According to r²SCAN+U, Ba2 Cu1 F14 Fe2 [No. 15] (remark: elastically unstable) has an elastic stiffness C11 of 82.3 GPa, an elastic stiffness C12 of 26.3 GPa, an elastic stiffness C13 of 16.3 GPa, an elastic stiffness C22 of 60.4 GPa, an elastic stiffness C23 of 25.6 GPa and an elastic stiffness C33 of 56.2 GPa. At the r²SCAN+U level, ZnFeF5 [P-1] shows an elastic stiffness C45 of -13.4 GPa, an elastic stiffness C46 of 4.9 GPa and an elastic stiffness C56 of -20.5 GPa. At the r²SCAN level, ScFeZn [Imma] shows an elastic stiffness C44 of 59.5 GPa, an elastic stiffness C55 of 51.7 GPa and an elastic stiffness C66 of 34.3 GPa. According to r²SCAN+rVV10, Cs3 I9 Nb2 [No. 194] has an elastic stiffness C11 of 27.0 GPa, an elastic stiffness C12 of 10.2 GPa, an elastic stiffness C13 of 7.0 GPa, an elastic stiffness C33 of 28.9 GPa and an elastic stiffness C44 of 6.3 GPa. At the r²SCAN level, As2 Co1 Ni1 Ti4 [No. 6] shows an elastic stiffness C46 of 8.8 GPa. According to r²SCAN+rVV10, Pb1 Te3 [No. 129] has an elastic stiffness C11 of 67.6 GPa, an elastic stiffness C12 of 49.7 GPa, an elastic stiffness C13 of 35.4 GPa, an elastic stiffness C33 of 63.6 GPa, an elastic stiffness C44 of 2.7 GPa and an elastic stiffness C66 of 49.6 GPa. According to r²SCAN, SrCa2(TeO3)3 [P21] has an elastic stiffness C11 of 29.2 GPa, an elastic stiffness C12 of 16.4 GPa, an elastic stiffness C13 of 16.2 GPa, an elastic stiffness C22 of 95.6 GPa, an elastic stiffness C23 of 18.9 GPa and an elastic stiffness C33 of 70.3 GPa. According to r²SCAN+U, Ca1 F6 V1 [No. 2] has an elastic stiffness C45 of 0.2 GPa, an elastic stiffness C46 of -7.4 GPa and an elastic stiffness C56 of -13.6 GPa. At the r²SCAN level, B10 Ru1 Y2 [No. 55] shows an elastic stiffness C44 of 65.2 GPa, an elastic stiffness C55 of 59.4 GPa and an elastic stiffness C66 of 218 GPa. According to r²SCAN, HfZr3Si4 [Pm] has an elastic stiffness C44 of 147 GPa, an elastic stiffness C55 of 101 GPa, an elastic stiffness C66 of 84.4 GPa, an elastic stiffness C15 of -1.0 GPa, an elastic stiffness C25 of 0.5 GPa and an elastic stiffness C35 of -0.6 GPa. According to r²SCAN, ε-NiIn [No. 191] has an elastic stiffness C11 of 204 GPa, an elastic stiffness C12 of 91.3 GPa, an elastic stiffness C13 of 60.7 GPa, an elastic stiffness C33 of 227 GPa and an elastic stiffness C44 of 50.4 GPa. According to r²SCAN, Cd1 Hg2 S4 Zn1 [No. 121] has an elastic stiffness C11 of 78.6 GPa, an elastic stiffness C12 of 56.5 GPa, an elastic stiffness C13 of 56.3 GPa, an elastic stiffness C33 of 76.6 GPa, an elastic stiffness C44 of 27.1 GPa and an elastic stiffness C66 of 28.4 GPa. At the r²SCAN level, Co3Rh2Ir4 [C2/m] shows an elastic stiffness C46 of 38.7 GPa. At the r²SCAN level, Y4AuC2Bi [P-6m2] shows an elastic stiffness C11 of 152 GPa, an elastic stiffness C12 of 56.9 GPa, an elastic stiffness C13 of 54.6 GPa, an elastic stiffness C33 of 143 GPa and an elastic stiffness C44 of 42.1 GPa. According to r²SCAN, Ag1 Bi3 O6 [No. 10] has an elastic stiffness C46 of -1.6 GPa. At the r²SCAN level, Lu15 O24 Y1 [No. 5] shows an elastic stiffness C11 of 266 GPa, an elastic stiffness C12 of 120 GPa, an elastic stiffness C13 of 100 GPa, an elastic stiffness C22 of 247 GPa, an elastic stiffness C23 of 121 GPa and an elastic stiffness C33 of 267 GPa. According to r²SCAN+rVV10, Te3 W1 [No. 14] has an elastic stiffness C44 of 32.4 GPa, an elastic stiffness C55 of 25.1 GPa, an elastic stiffness C66 of 14.3 GPa, an elastic stiffness C15 of -10.2 GPa, an elastic stiffness C25 of -13.3 GPa and an elastic stiffness C35 of -24.4 GPa. At the r²SCAN level, Au4 Ba8 Mg1 [No. 12] shows an elastic stiffness C44 of 10.5 GPa, an elastic stiffness C55 of 9.0 GPa, an elastic stiffness C66 of 10.1 GPa, an elastic stiffness C15 of -1.6 GPa, an elastic stiffness C25 of 0.0 GPa and an elastic stiffness C35 of -2.3 GPa. At the r²SCAN level, Ni1 Pt5 [No. 12] shows an elastic stiffness C11 of 351 GPa, an elastic stiffness C12 of 201 GPa, an elastic stiffness C13 of 187 GPa, an elastic stiffness C22 of 352 GPa, an elastic stiffness C23 of 186 GPa and an elastic stiffness C33 of 383 GPa. At the r²SCAN+rVV10 level, P1 S3 Te1 Y1 [No. 2] shows an elastic stiffness C24 of 0.4 GPa, an elastic stiffness C25 of 2.4 GPa, an elastic stiffness C26 of -0.3 GPa, an elastic stiffness C34 of 3.4 GPa, an elastic stiffness C35 of -8.0 GPa and an elastic stiffness C36 of -0.5 GPa. According to r²SCAN, Cu3SbS3 [P212121] has an elastic stiffness C44 of 24.9 GPa, an elastic stiffness C55 of 26.6 GPa and an elastic stiffness C66 of 14.1 GPa. According to r²SCAN, Ta2 V1 W5 [No. 139] has an elastic stiffness C11 of 441 GPa, an elastic stiffness C12 of 191 GPa, an elastic stiffness C13 of 191 GPa, an elastic stiffness C33 of 437 GPa, an elastic stiffness C44 of 89.0 GPa and an elastic stiffness C66 of 89.7 GPa. According to r²SCAN, O12 Pb4 Ti1 Zr3 [No. 1] has an elastic stiffness C24 of -9.6 GPa, an elastic stiffness C25 of -0.6 GPa, an elastic stiffness C26 of -1.6 GPa, an elastic stiffness C34 of 24.0 GPa, an elastic stiffness C35 of 0.8 GPa and an elastic stiffness C36 of -0.9 GPa. According to r²SCAN, Ga1 O11 V3 Zn2 [No. 2] has an elastic stiffness C24 of -2.8 GPa, an elastic stiffness C25 of -4.6 GPa, an elastic stiffness C26 of -5.1 GPa, an elastic stiffness C34 of -7.4 GPa, an elastic stiffness C35 of 7.9 GPa and an elastic stiffness C36 of 1.4 GPa.